DFT results

CsV<sub>3</sub>[BP<sub>2</sub>O<sub>8</sub>(OH)<sub>2</sub>]<sub>2</sub>·2H<sub>2</sub>O (space group C2/m, no. 12)
functional: r2SCAN+U and HSE06
static ε<sub>r</sub>: 7